Simulation summary

formula  symmetry  method  cell volume V (24 atoms) [Å³]  volume per atom [Å³]
Hf2ZrMoO8  Amm2  DFT (PBE)  262.9  10.95